Calculated properties

Formula; Space group; System; experiment; Theory; Remark; Result
N2SiZn; R3m; -1.5% biaxial strain in the (0001) plane; -; vdW-DF; -; computed E_g 0.79 eV
Nb3TaC3Si; P3m1; -; -; PBE; -; DOS within ~0.4 eV of E_F 0.436 states/eV per atom
Bi3Sr; I4/mmm; wavelength: 555, thickness: 10; -; r2SCAN, from the optical spectrum; -; ω_p,intra 5.60 eV
C3Ta3W; P4/mmm; -; -; r2SCAN; -; formation energy from the elements -0.51 eV per atom
Fe3NaO5; C2/m; -; -; r2SCAN+rVV10; -; "ρ 4.65 g/cm3; energy relative to the most stable decomposition products 44 meV atom⁻¹; crystal binding energy relative to isolated atoms 5.07 eV per atom"
Ge2TaTi; Pmmm; -; -; PBEsol; -; computed E_g 0.00 eV
Mg3Hf2Zr; P-3m1; -; -; PBEsol; -; magnetization M 0.00 μB/atom
CN2Ti3; I4/mmm; -; -; WC; -; DOS within ~0.2 eV of E_F 0.346 states/eV per atom
ordered Ga0.5Al0.5Sb; R-3m; -; -; LDA; -; "DOS within ~0.2 eV of E_F 0.530 states/eV per atom; average band velocity magnitude at E_F 9.093 10⁵ m/s"
A15 Cr3Ge; -; -; density = 7.68 g/cm³ (cubic); PBEsol; -; "ρ 8.18 g/cm3; Fermi-level density of states 0.75 per eV per atom"
Cl5Cs3Fe; Cmcm; -; -; r2SCAN+U+rVV10; -; V/N 30.7 Å³ per atom
PtSSe3Sn; -; two-dimensional crystal; -; r2SCAN; -; "average nearest-neighbor distance 2.496 Å; separation of the outermost nuclei along the surface normal 2.891 Å; lattice constant a 3.733 Å; lattice parameter b 6.450 Å; average bond length from Se to its 3 closest atoms 2.596 Å; average bond length from S to its 3 closest atoms 2.533 Å"
Ag3Cu3SbSn; Pmm2; -; -; PBEsol; -; "lattice constant a 4.458 Å; lattice parameter b 5.793 Å; length of lattice vector c 5.075 Å; ρ 9.562 g/cm3; average nearest-neighbor distance 2.752 Å; distance from silver to the closest atom in its first coordination shell 2.743 Å"
Po2S3; Pnma; -; -; r2SCAN+rVV10; -; V/N 28.6 Å³ per atom
Cl10Fe2Re; C2/m; -; -; r2SCAN+U+rVV10; -; ρ 3.53 g/cm3
GeS2; P42/nmc; -; GeS2 (phase not stated): density = 2.94 g/cm³ (287 K), cohesive energy = 3.63 eV per atom (heats of formation); r2SCAN+rVV10; -; "ρ 3.42 g/cm3; energy relative to the most stable decomposition products 26 meV atom⁻¹; crystal binding energy relative to isolated atoms 3.78 eV per atom"
Al2LiN4P; I-42m; (110) surface; -; r2SCAN; -; γ_surf 2.39 J/m²
GeHfO4; I41/a; -; -; PBEsol; without LO-TO splitting; highest Γ-point phonon frequency 773 cm⁻¹
Bi2La3Sb3Zr; P63/mcm; wavelength: 633, thickness: 10; -; r2SCAN+rVV10, from the optical spectrum; -; ω_p,intra 3.11 eV
KSrBi; P63/mmc; -; -; r2SCAN; -; "ρ 5.00 g/cm3; energy relative to the most stable decomposition products 12 meV atom⁻¹; crystal binding energy relative to isolated atoms 2.52 eV per atom"
Bi2CoU; P4/nmm; -; -; r2SCAN; -; V/N 24.3 Å³ per atom
LaNi2P2; I4/mmm; -; -; r2SCAN; -; "shear elastic modulus 50 GPa; E-modulus 129 GPa"
PdPtSn2; P-3m1; -; -; optB86b-vdW; -; "DOS within ~0.2 eV of E_F 0.424 states/eV per atom; average band velocity magnitude at E_F 8.673 10⁵ m/s"
AgSn2; Fm-3m; -; -; PW91; -; formation energy from the elements 0.04 eV per atom